Formula & Space group & Method & Relative total energy (P63/mmc phase taken as zero) [meV per atom] \\
\hline
NbN & Fm-3m & SevenNet-l3i5 (machine-learned potential) & 170.7 \\